| Crystal | Space group | Method | Remark | Result |
|---|---|---|---|---|
| MgCd2ZnSe4 | I-4 | r2SCAN+rVV10 | - | stiffness coefficient c16 -0.1 GPa |
| MnNi2SbO6 | P1, No. 1 | r2SCAN+U | - | stiffness coefficient c45 -4.2 GPa; stiffness coefficient c46 -6.2 GPa; stiffness coefficient c56 -0.5 GPa |
| SiBr4 (silicon(IV) bromide) | P2_1/c, No. 14 | r2SCAN+rVV10 | - | stiffness coefficient c11 14.8 GPa; stiffness coefficient c12 5.3 GPa; stiffness coefficient c13 3.6 GPa; stiffness coefficient c22 15.0 GPa; stiffness coefficient c23 5.1 GPa; stiffness coefficient c33 14.6 GPa |
| AlAg4Y | F-43m, No. 216 | r²SCAN | - | stiffness coefficient c11 135 GPa; stiffness coefficient c12 76.9 GPa; stiffness coefficient c44 47.1 GPa |
| A15 Cr3Ge | - | r²SCAN | - | stiffness coefficient c11 225 GPa; stiffness coefficient c12 -1.8 GPa; stiffness coefficient c44 99.7 GPa |
| ordered YGa0.5Al0.5 | P2_1/m, No. 11 | r²SCAN | - | stiffness coefficient c46 10.0 GPa |
| Nb3O7F | Cm, No. 8 | r²SCAN | - | stiffness coefficient c46 -0.9 GPa |
| C12H10Dy2O16 | P-1, No. 2 | r2SCAN+rVV10 | - | stiffness coefficient c45 6.9 GPa; stiffness coefficient c46 2.1 GPa; stiffness coefficient c56 7.1 GPa |
| IrLa2Te | R3m, No. 160 | r2SCAN+rVV10 | - | stiffness coefficient c11 98.2 GPa; stiffness coefficient c12 48.2 GPa; stiffness coefficient c13 51.1 GPa; stiffness coefficient c33 123 GPa; stiffness coefficient c44 24.2 GPa; stiffness coefficient c14 -2.8 GPa |
| L21 InZrAu2 | - | r²SCAN | - | stiffness coefficient c11 148 GPa; stiffness coefficient c12 134 GPa; stiffness coefficient c44 57.6 GPa |
| C14H18N2O5Zn | C2/c, No. 15 | r2SCAN+rVV10 | - | stiffness coefficient c11 85.3 GPa; stiffness coefficient c12 28.9 GPa; stiffness coefficient c13 28.1 GPa; stiffness coefficient c22 46.5 GPa; stiffness coefficient c23 16.1 GPa; stiffness coefficient c33 50.5 GPa |
| CuMnLa2As2O2 | P-4m2, No. 115 | r²SCAN | - | stiffness coefficient c11 160 GPa; stiffness coefficient c12 46.0 GPa; stiffness coefficient c13 58.8 GPa; stiffness coefficient c33 88.6 GPa; stiffness coefficient c44 40.2 GPa; stiffness coefficient c66 53.0 GPa |
| GaSr | P-1, No. 2 | r²SCAN | - | stiffness coefficient c24 -2.1 GPa; stiffness coefficient c25 -0.2 GPa; stiffness coefficient c26 2.7 GPa; stiffness coefficient c34 -3.9 GPa; stiffness coefficient c35 1.7 GPa; stiffness coefficient c36 1.1 GPa |
| Mg2CrTa2O8 | P-1 | r2SCAN+U | - | stiffness coefficient c11 277 GPa; stiffness coefficient c12 99.1 GPa; stiffness coefficient c13 92.3 GPa; stiffness coefficient c22 215 GPa; stiffness coefficient c23 85.5 GPa; stiffness coefficient c33 205 GPa |
| Nb3ScS6 | P6_322, No. 182 | r²SCAN | - | stiffness coefficient c11 202 GPa; stiffness coefficient c12 55.6 GPa; stiffness coefficient c13 46.0 GPa; stiffness coefficient c33 153 GPa; stiffness coefficient c44 57.0 GPa |
| ZnCoLa | C2/m, No. 12 | r²SCAN | - | stiffness coefficient c11 79.2 GPa; stiffness coefficient c12 67.6 GPa; stiffness coefficient c13 31.7 GPa; stiffness coefficient c22 103 GPa; stiffness coefficient c23 55.5 GPa; stiffness coefficient c33 63.9 GPa |
| Bi3SbS6 | P2_1/m, No. 11 | r2SCAN+rVV10 | - | stiffness coefficient c46 3.3 GPa |
| Fe2Cs4O5 | C2/c, No. 15 | r2SCAN+U | - | stiffness coefficient c46 6.7 GPa |
| Zr7S12 | P-1, No. 2 | r²SCAN | - | stiffness coefficient c11 140 GPa; stiffness coefficient c12 36.4 GPa; stiffness coefficient c13 26.9 GPa; stiffness coefficient c22 140 GPa; stiffness coefficient c23 30.6 GPa; stiffness coefficient c33 72.1 GPa |
| ordered ScSe0.75S0.25 | Cmmm, No. 65 | r²SCAN | - | stiffness coefficient c44 27.7 GPa; stiffness coefficient c55 87.3 GPa; stiffness coefficient c66 34.1 GPa |
| Pt2SrGeSb | P2_1/m, No. 11 | r²SCAN | elastically unstable | stiffness coefficient c46 -14.7 GPa |
| TiV3Mn4 | Pmmm | r²SCAN | - | stiffness coefficient c44 88.5 GPa; stiffness coefficient c55 71.8 GPa; stiffness coefficient c66 64.1 GPa |
| ZnSr2PN | P2_1/m, No. 11 | r²SCAN | - | stiffness coefficient c11 103 GPa; stiffness coefficient c12 34.1 GPa; stiffness coefficient c13 38.1 GPa; stiffness coefficient c22 148 GPa; stiffness coefficient c23 26.8 GPa; stiffness coefficient c33 98.5 GPa |
| Ti5Ta2Al2 | C2/m | r²SCAN | - | stiffness coefficient c11 179 GPa; stiffness coefficient c12 123 GPa; stiffness coefficient c13 76.1 GPa; stiffness coefficient c22 158 GPa; stiffness coefficient c23 118 GPa; stiffness coefficient c33 201 GPa |